Calculated properties

L21 Rh$_{2}$CuSn by r2SCAN meta-GGA -> conventional cell volume 233.0 Å³, number of atoms in the cell 16